Computed values

compound  space group  system  theory  result  expt.
RbCo$_2$Se$_3$  Cmcm  -  DFT-r2SCAN  isochoric heat capacity (50 K) 66.0 J/(mol K); isochoric heat capacity (100 K) 105.6 J/(mol K); isochoric heat capacity (200 K) 134.4 J/(mol K); isochoric heat capacity (298 K) 142.2 J/(mol K); isochoric heat capacity (600 K) 147.6 J/(mol K); isochoric heat capacity (1000 K) 148.8 J/(mol K)  -
HNiS$_2$  Pmn2$_1$  -  PBEsol+DMFT  electronic heat capacity coefficient γ 2.844 mJ/(mol K²)  -
La$_2$MgCoAl  P4/mmm  -  DFT-r2SCAN  energy above hull 129 meV/atom; cohesive energy 3.72 eV/atom; states at Fermi level 0.86 per eV per atom; unenhanced Sommerfeld coefficient 10.10 mJ/(mol K²); density 4.85 g/cm³  -
Sc3PdGa3Si2  P-62m  -  DFT-r2SCAN  energy above hull 22 meV/atom; cohesive energy 4.54 eV/atom; states at Fermi level 0.41 per eV per atom; unenhanced Sommerfeld coefficient 8.73 mJ/(mol K²); density 5.54 g/cm³  -
RuRh$_2$Pt  R$\bar{3}$m  -  DFT-r2SCAN  energy above hull 16 meV/atom; cohesive energy 5.74 eV/atom; states at Fermi level 0.93 per eV per atom; unenhanced Sommerfeld coefficient 8.76 mJ/(mol K²); density 14.81 g/cm³; formation energy with spin-orbit coupling -0.021 eV/atom  -
terbium dodecaboride (TbB12)  Fm$\bar{3}$m  -  r2SCAN, quasi-harmonic to first order, at constant pressure, with the electrons' part, if any  heat capacity at constant pressure at 300 K by r2SCAN 170 J/(mol K)  -
Sc$_4$Au$_3$Ga  R$\bar{3}$m  -  DFT-r2SCAN  energy above hull 10 meV/atom; cohesive energy 4.46 eV/atom; states at Fermi level 0.61 per eV per atom; unenhanced Sommerfeld coefficient 11.44 mJ/(mol K²); density 9.05 g/cm³; formation energy with spin-orbit coupling -0.832 eV/atom  -
Cu$_2$InSe$_2$S  Cc  -  DFT-r2SCAN  energy above hull 4 meV/atom; cohesive energy 3.51 eV/atom; states at Fermi level 0.48 per eV per atom; unenhanced Sommerfeld coefficient 6.84 mJ/(mol K²); density 5.46 g/cm³  -
W2Ir3Co3  P-6m2  +0.75% biaxial strain in the (11-20) plane  PBEsol+DMFT  electronic heat capacity coefficient γ 26.272 mJ/(mol K²)  -
Ta$_2$NbSiC$_4$  P3m1  -  PBEsol+DMFT  electronic heat capacity coefficient γ 9.352 mJ/(mol K²)  -
BaAlF$_6$  R$\bar{3}$m  -  DFT-r2SCAN  energy above hull 81 meV/atom; cohesive energy 4.85 eV/atom; states at Fermi level 0.45 per eV per atom; unenhanced Sommerfeld coefficient 8.56 mJ/(mol K²); density 4.27 g/cm³  -
PdCuAsO  P4/nmm  -  PBEsol+DMFT  electronic heat capacity coefficient γ 10.752 mJ/(mol K²)  -
silicon dioxide (SiO2)  I$\bar{4}$2d  -  r2SCAN, harmonic  ratio of the lowest phonon gap's upper edge to its lower (1 if there is no gap) by r2SCAN 1.07; zero-point energy by r2SCAN 105.6 meV per atom; vibrational entropy at 298 K by r2SCAN 41.7 J/(mol K)  SiO2 (cristobalite): standard entropy 42.7 J/(mol K) (298 K)
Pt$_4$AuZn$_{10}$  R$\bar{3}$m  -  DFT-r2SCAN  energy above hull 97 meV/atom; cohesive energy 3.08 eV/atom; states at Fermi level 0.27 per eV per atom; unenhanced Sommerfeld coefficient 9.6 mJ/(mol K²); density 10.42 g/cm³; formation energy with spin-orbit coupling -0.339 eV/atom  -
pentacopper silicide (Cu5Si)  P4/mmm  -  DFT-r2SCAN  energy above hull 128 meV/atom; cohesive energy 3.96 eV/atom; states at Fermi level 0.27 per eV per atom; unenhanced Sommerfeld coefficient 3.78 mJ/(mol K²); density 8.18 g/cm³  Cu5Si (cubic, P4332): density 7.9 g/cm³
BaNiPF  P4/nmm  -  PBEsol+DMFT  electronic heat capacity coefficient γ 3.496 mJ/(mol K²)  -
TaSeS  P3m1  -  r2SCAN+rVV10  energy above hull 33 meV/atom; cohesive energy 5.75 eV/atom; states at Fermi level 0.52 per eV per atom; unenhanced Sommerfeld coefficient 3.69 mJ/(mol K²); density 7.79 g/cm³; formation energy with spin-orbit coupling -1.040 eV/atom  -
Ca$_2$Au$_{17}$  R$\bar{3}$m  -  DFT-r2SCAN  energy above hull 22 meV/atom; cohesive energy 3.55 eV/atom; states at Fermi level 0.23 per eV per atom; unenhanced Sommerfeld coefficient 10.5 mJ/(mol K²); density 15.29 g/cm³; formation energy with spin-orbit coupling -0.266 eV/atom  -
CsHBrCl  Ima2  -  r2SCAN+rVV10  isochoric heat capacity (50 K) 50.4 J/(mol K); isochoric heat capacity (100 K) 65.2 J/(mol K); isochoric heat capacity (200 K) 74.8 J/(mol K); isochoric heat capacity (298 K) 80.8 J/(mol K); isochoric heat capacity (600 K) 91.6 J/(mol K); isochoric heat capacity (1000 K) 96.0 J/(mol K)  -
lanthanum fluoride selenide (LaSeF)  P6$_3$/mmc  -  DFT-r2SCAN  isochoric heat capacity (50 K) 23.4 J/(mol K); isochoric heat capacity (100 K) 47.4 J/(mol K); isochoric heat capacity (200 K) 64.8 J/(mol K); isochoric heat capacity (298 K) 69.9 J/(mol K); isochoric heat capacity (600 K) 73.5 J/(mol K); isochoric heat capacity (1000 K) 74.4 J/(mol K)  -
In$_3$Te$_2$  R$\bar{3}$m  temperature: 300  self-consistent phonons (a learned potential corrected by r2SCAN, on DFT's structure as the potential relaxed it when warm)  lowest static frequency in the superlattice at 300 K by SCPH in a potential corrected to r2SCAN 28 cm⁻¹; static frequency of the softest mode that doubles the cell at 300 K by SCPH in a potential corrected to r2SCAN 30 cm⁻¹; static frequency of the lowest optical mode at Γ at 300 K by SCPH in a potential corrected to r2SCAN 51 cm⁻¹; anharmonicity σ, with zero-point motion, at 300 K by SCPH in a potential corrected to r2SCAN 0.37; vibrational free energy at 300 K by SCPH in a potential corrected to r2SCAN -82.1 meV per atom; vibrational entropy at 300 K by SCPH in a potential corrected to r2SCAN 258.0 J/(mol K)  -
K$_2$SrCr$_3$H$_{12}$  R$\bar{3}$m  -  DFT-r2SCAN  energy above hull 27 meV/atom; cohesive energy 2.58 eV/atom; states at Fermi level 0.06 per eV per atom; unenhanced Sommerfeld coefficient 2.7 mJ/(mol K²); density 2.55 g/cm³  -
Sc$_3$Co$_2$Al  P4/mmm  -  DFT-r2SCAN  energy above hull 0.0 meV/atom; cohesive energy 4.58 eV/atom; states at Fermi level 0.37 per eV per atom; unenhanced Sommerfeld coefficient 5.22 mJ/(mol K²); density 4.57 g/cm³  -
LuY7O12  I212121  -  DFT-r2SCAN  isochoric heat capacity (50 K) 50 J/(mol K); isochoric heat capacity (100 K) 158 J/(mol K); isochoric heat capacity (200 K) 326 J/(mol K); isochoric heat capacity (298 K) 402 J/(mol K); isochoric heat capacity (600 K) 472 J/(mol K); isochoric heat capacity (1000 K) 488 J/(mol K)  -
(110)-oriented CoPtZn$_2$ surface  Fm$\bar{3}$m  slab thickness = 8.3 Å  PBEsol+DMFT  electronic heat capacity coefficient γ 37.880 mJ/(mol K²)  -
LaNiIn  P$\bar{6}$2m  -  DFT-r2SCAN  energy above hull 41 meV/atom; cohesive energy 4.16 eV/atom; states at Fermi level 0.94 per eV per atom; unenhanced Sommerfeld coefficient 6.60 mJ/(mol K²); density 7.74 g/cm³  -
YFeTeO$_6$  P$\bar{3}$1c  -  r2SCAN+U  vibrational entropy (50 K) 8.1 J/(mol K); vibrational entropy (100 K) 35.1 J/(mol K); vibrational entropy (200 K) 100.8 J/(mol K); vibrational entropy (298 K) 159.3 J/(mol K); vibrational entropy (600 K) 292.5 J/(mol K); vibrational entropy (1000 K) 401.4 J/(mol K)  -
Hf$_2$Zr$_2$Al$_3$  P6/mmm  -  DFT-r2SCAN  energy above hull 0.0 meV/atom; cohesive energy 5.47 eV/atom; states at Fermi level 0.37 per eV per atom; unenhanced Sommerfeld coefficient 6.09 mJ/(mol K²); density 7.61 g/cm³; formation energy with spin-orbit coupling -0.490 eV/atom  -
Li$_4$CoTeO$_6$  C2  -  harmonic phonons (r2SCAN, with PBEsol+U's Born charges)  vibrational entropy at 298 K by r2SCAN 206 J/(mol K); harmonic heat capacity at 298 K by r2SCAN 228 J/(mol K); highest phonon at Γ without the LO shift by r2SCAN 661 cm⁻¹; most imaginary phonon (negative, or 0 if there is none) by r2SCAN 0 cm⁻¹; lowest optical phonon at Γ (negative if imaginary) by r2SCAN 114 cm⁻¹; mean phonon frequency by r2SCAN 366 cm⁻¹  -
Ta$_4$Nb$_3$Co$_6$  R$\bar{3}$m  -  DFT-r2SCAN  energy above hull 63 meV/atom; cohesive energy 6.22 eV/atom; states at Fermi level 0.92 per eV per atom; unenhanced Sommerfeld coefficient 28.2 mJ/(mol K²); density 12.16 g/cm³; formation energy with spin-orbit coupling -0.109 eV/atom  -
Ti$_2$CO  I4$_1$/amd  -  PBEsol+DMFT  electronic heat capacity coefficient γ 4.748 mJ/(mol K²)  -
YNbC$_2$  R$\bar{3}$m  -  DFT-r2SCAN  energy above hull 19 meV/atom; cohesive energy 7.00 eV/atom; states at Fermi level 0.15 per eV per atom; unenhanced Sommerfeld coefficient 1.44 mJ/(mol K²); density 6.45 g/cm³  -